DFT results

formula & space group & method & result \\
\hline
Zr2N2O & I4/mmm, tetragonal & hybrid DFT (HSE06) & volume of the unit cell (Z = 2) 176.1 Å³; volume per atom 17.61 Å³ \\
Al5Ga4In3As12 & I-4, tetragonal & DFT (r2SCAN) & cell volume 1157 Å³; number of formula units Z 2 \\
Be6SiP2S & P-4m2 & r2SCAN+rVV10 & unit cell volume (Z = 1) 131.1 Å³; volume per atom 13.11 Å³ \\
RaBr2F8 & I-4, tetragonal & DFT (r2SCAN) & unit cell volume 783.6 Å³; number of formula units Z 4; volume per atom 17.81 Å³ \\